crystal, space group, system, theory, remark, ΔEf [eV]
tetragonal AuPd14Nb, P4/mmm, "neutral Nb_Pd (site 2 of 5), 32-atom supercell, referenced to the pure elements", MS1, doubtful: it includes the strain energy of another functional's geometry, -1.63
hexagonal Al9Co2Sr, P6/mmm, "neutral V_Co, Co-rich regime", r²SCAN, -, 2.24
cubic Co4IrZr, F-43m, "neutral Co_Ir, 24-atom supercell, referenced to the pure elements", WC, doubtful: it includes the strain energy of another functional's geometry, 0.81
hexagonal ZnAuHf4C2, P-6m2, "neutral Zn_Hf (site 1 of 2), 32-atom supercell, referenced to the pure elements", HSE, doubtful: it includes the strain energy of another functional's geometry, 3.00
monoclinic Cu2MgP2O8, C2, "neutral V_Cu (site 1 of 2), 52-atom supercell, referenced to the pure elements", r²SCAN, doubtful: two programs disagree under PBEsol, 2.76
monoclinic SnHgAg2SeS3, Cm, "neutral V_Se, Se-rich regime", r2SCAN+rVV10, -, 1.49
monoclinic Sc4GeTe4, C2/m, "neutral V_Ge, Ge-rich regime", r2SCAN+rVV10, -, 2.73
cubic AlB3N4, P-43m, "neutral V_N, 64-atom supercell, referenced to the pure elements", N12, -, 4.51
YTi4N6, Cmcm, "neutral N vacancy, N-rich", r²SCAN, -, 2.73
3R beta-copper(I) thiocyanate, R3m, "neutral V_C, C-rich regime", r²SCAN, -, 1.86
tetragonal Pt9Fe2V, P4/mmm, "neutral antisite vanadium on the Pt sublattice (site 1 of 4), 48-atom supercell, referenced to the pure elements", PET-OMat-S (machine-learned potential), -, -0.62
monoclinic CdMgTe2, C2/m, "neutral Cd_Te (next to 4 Cd and 2 Mg), 48-atom supercell, referenced to the pure elements", r²SCAN, -, 1.45
MnCo5Al4, P4/mmm, "neutral Co vacancy (site 1 of 3), 40-atom cell, from the pure elements", vdW-DF2, doubtful: it includes the strain energy of another functional's geometry, 1.07
trigonal Cd6S2SeTe3, P3m1, "neutral V_S (site 2 of 2), 36-atom supercell, referenced to the pure elements", r²SCAN, -, 3.04
Ag3Zn4Al2, C2/m, "neutral Zn vacancy (next to 6 Ag, 2 Al and 4 Zn), 36-atom cell, from the pure elements", HSE, doubtful: it includes the strain energy of another functional's geometry, 0.14
InGaN2, Cc, "neutral Ga vacancy (site 2 of 2), 32-atom cell, from the pure elements", r2SCAN+D3(BJ)-ATM, -, 7.55
monoclinic AlB6P5As2, Cm, "neutral V_As (next to 1 B), 42-atom supercell, referenced to the pure elements", r²SCAN, "doubtful: a missing or small moment may come from starting with too little spin, or none", -1.53
hexagonal Ca5P3H, P63/mcm, "neutral Ar_i, 36-atom supercell, referenced to the pure elements", GGA-PBEsol, -, 3.69
monoclinic IrMo2Ti8, C2/m, "neutral V_Mo, Mo-rich regime", r²SCAN, ends as Ti on Mo's site beside a vacancy of Ti, 1.59
LaZn13, Fm-3c, "neutral La vacancy, La-rich", r²SCAN, -, 3.68
Ca2CuFeO3S, P4/nmm, "neutral S vacancy, S-rich", r²SCAN, -, 2.95
tetragonal Ta5HfC6, P4/mmm, "neutral V_C (site 4 of 4), 48-atom supercell, referenced to the pure elements", LDA, doubtful: it includes the strain energy of another functional's geometry, 0.69
monoclinic Al5InSb6, Pm, "neutral V_Sb (site 5 of 6), 24-atom supercell, referenced to the pure elements", GGA-PBEsol, -, 3.22